Simulation summary

PET-OMAD-S (machine-learned potential) gives Cd3CTe in Pmmm a cell volume V of 110.7 Å³, a number of atoms in the cell of 5 and a volume per atom of 22.14 Å³.